Calculations on YbAgO2 in R-3m with r²SCAN yield a molar heat capacity at constant volume at 50 K of 26.8 J/(mol K), a molar heat capacity at constant volume at 100 K of 45.6 J/(mol K), a molar heat capacity at constant volume at 200 K of 70.8 J/(mol K), a molar heat capacity at constant volume at 298 K of 83.6 J/(mol K), a molar heat capacity at constant volume at 600 K of 95.2 J/(mol K) and a molar heat capacity at constant volume at 1000 K of 98.0 J/(mol K).

With r2SCAN+rVV10, we obtain for CuMn5Te8 in F-43m an E_above_hull of 27 meV per atom, a cohesive energy of the solid of 3.37 eV/atom, a DOS at E_F of 0.36 per eV per atom, a bare Sommerfeld coefficient of 11.8 mJ/(mol K²), a calculated density of 6.06 g/cm^3 and a heat of formation with spin-orbit effects included of -0.407 eV/atom.